formula  space group  system  lab value  theory  remark  result
Pd1 Si1 Sr1 Zn2  Imm2, no. 44  -  -  r2SCAN  -  volume 19.3 Å³/atom
Au2 Ba1 S1 Se3 Si1  P1, no. 1  -  -  r2SCAN+rVV10 and r2SCAN  signs depend on the cell's orientation  piezoelectric stress coefficient (e21) -0.01 C/m²; piezoelectric stress coefficient (e22) -0.07 C/m²; piezoelectric stress coefficient (e23) -0.09 C/m²; piezoelectric stress coefficient (e24) 0.07 C/m²; piezoelectric stress coefficient (e25) 0.04 C/m²; piezoelectric stress coefficient (e26) -0.17 C/m²
In1 S1 Sb1  Cm, no. 8  -  -  r2SCAN and r2SCAN+rVV10  signs depend on the cell's orientation  electrons' part of the Pockels coefficient (r33) -3.10 pm/V; electrons' part of the Pockels coefficient (r51) -0.76 pm/V; electrons' part of the Pockels coefficient (r42) 0.42 pm/V; electrons' part of the Pockels coefficient (r21) 0.35 pm/V; electrons' part of the Pockels coefficient (r13) -0.65 pm/V; electrons' part of the Pockels coefficient (r23) 0.36 pm/V
trigonal Se  P3₁21, no. 152  -  highest zone-centre phonon 237 cm⁻¹ (trigonal, A1 Raman)  HSE06+D3  without LO-TO splitting  highest zone-center phonon 265 cm-1
Mg2 O4 Si1  Fd-3m, no. 227  negative charge carriers (e⁻)  -  r2SCAN + SOC  -  Seebeck coefficient at 900 K (doping 1e+18 per cm³) -520 μV/K; Seebeck coefficient at 900 K (doping 1e+19 per cm³) -324 μV/K; Seebeck coefficient at 900 K (doping 1e+20 per cm³) -145 μV/K
CsCaYBr6  P-31c  -  -  r2SCAN+rVV10  -  quadrupole coupling size (Br) 50.4 MHz; highest NQR line (Br) 29.0 MHz
Au1 In1 N2 Zr4  P-6m2, no. 187  -  -  HSE06  -  volume 16.9 Å³/atom
Pb2 Se1 Sr1 Te2  Immm, no. 71  -  -  LDA  -  volume 32.0 Å³/atom
Cr₃W/HfO₂ interface  -  -  -  r2SCAN with HSE06 band edges  a learned potential made the glass; doubtful  hole barrier 3.966 eV
At7 I1 Pb4  Cm, no. 8  -  -  DD-r2SCANH  -  computed band gap 2.54 eV
Mg4 P2 Ru5  Pbam, no. 55  -  -  r2SCAN  -  interband ε2 (0.5 eV) 27; interband ε2 (0.75 eV) 22; interband ε2 (1 eV) 23; interband ε2 (1.25 eV) 22; interband ε2 (1.5 eV) 17; interband ε2 (2 eV) 14
S2 Sn2 Te1  C2/m, no. 12  -  -  r2SCAN+rVV10  -  formation energy -0.41 eV/atom
Si2N2O  Cmc21  P on Si's site next to interstitial H  -  PBE0  -  transition level above valence band (0/-2) 5.64 eV
Y2FePuO8  Cmmm  -  -  r2SCAN+U  -  sizes of spin moments (with spin-orbit coupling, Fe) 3.86 μB; sizes of spin moments (with spin-orbit coupling, Pu) 1.13 μB
C₄H₁₄B₅NO₁₁  P-1, no. 2  -  -  r2SCAN+rVV10 shifted to the HSE06 gap  -  refractive index at long wavelengths 1.51; electronic permittivity 2.30; refractive index at 589 nm 1.52; birefringence at long wavelengths 0.043; birefringence at 589 nm 0.044; Abbe number 84
Ag2 Al1 Co1 F7  P-1, no. 2  -  -  r2SCAN+U  -  electron density of states mass 0.55 m_e; effective density of conduction states at 300 K 1e+19 per cm³; distance to the next conduction band of its spin 1.57 eV; distance to the conduction bottom of the other spin 0.00 eV; hole mass 9.9 m_e; hole density of states mass 7.8 m_e
Ga4 La2 Sr1  Immm, no. 71  -  -  r2SCAN  -  mean Bader basin volume (Sr) 20.3 Å³; mean Bader basin volume (La) 27.4 Å³; mean Bader basin volume (Ga) 28.5 Å³
Mg1 Pt2 Sn2  Pmmn, no. 59  -  -  r2SCAN+rVV10  -  formation energy -0.63 eV/atom
Cu2MgS2  P-3m1  -  -  r2SCAN + SOC  -  undoped conductivity over relaxation time (900 K) 0.0021 ×10¹⁸ per Ω m s
As1 Fe24 S23  P4mm, no. 99  -  -  r2SCAN  -  volume 19.6 Å³/atom
Ca1 I3 In1  Cmcm, no. 63  -  -  GW (G0W0 from r2SCAN)  -  computed smallest direct gap 4.706 eV
monoclinic ZrO₂  -  Niᵢ diffusion, 2+ charge state  -  r2SCAN  At the highest saddle the closed shell isn't the lowest electronic state; If the spin changes on the way, to 2 unpaired electrons, the barrier in r2SCAN could be as low as 3.06 eV; If the spin changes on the way, to 2 unpaired electrons, the barrier in HSE06 could be as low as 2.79 eV  migration barrier (within the (1 0 0) plane) 3.71 eV; upper bound on the migration barrier (in all three dimensions) 3.88 eV
LaAgIn6  P4/mmm  -  -  r2SCAN  -  formation energy -0.28 eV/atom
Fe4 Pt1 Rh1  F-43m, no. 216  -  -  r2SCAN  -  computed band gap 0.00 eV